DFT results

V$_{3}$Se$_{4}$ (P$\bar{1}$) (+0.75% uniaxial deformation along [100]) was studied in DFT-PBEsol, where its magnetization M equals 0.00 Bohr magnetons per atom. Within DFT-r2SCAN, Ra$_{2}$LaBiO$_{6}$ (R$\bar{3}$) is found to have an occupation n_5d per La atom of 1.4, a centre of gravity of the occupied La 5d states with respect to the top of the valence band of -1.95 eV, an occupation n_4f per La atom of 0.3, a centre of gravity of the occupied La 4f states with respect to the top of the valence band of -0.94 eV, an occupation n_6s per Bi atom of 1.0 and a centre of gravity of the occupied Bi 6s states with respect to the top of the valence band of -7.77 eV. Within DFT-r2SCAN, Zr$_{2}$MnPd$_{9}$ (P4/mmm) is found to have a shear modulus G of 77.1 GPa, a Young's modulus of elasticity of 202 GPa, a Poisson's ratio of 0.31, a mass density of 10.6 g cm⁻³, a bulk modulus under hydrostatic loading of 174 GPa and a universal anisotropy index A^U of 0.46. RbNaMgBr$_{2}$Cl$_{2}$ (Pmc2$_{1}$) was studied in DFT-r2SCAN, where its atomic volume equals 27.2 A^3/atom.